DFT results

Compound & Theory & ⁴A_2g → ²E_g excitation energy [eV] & ⁴T_2 absorption [eV] & ⁴T_2 absorption–emission Stokes shift [eV] & Emission transition energy [eV] \\
\hline
Mo³⁺ in Cs2NaInBr6 at P = 3 GPa & our DFT code and PySCF (periodic CASCI) & 1.106 & 2.433 & 0.456 & 1.106 \\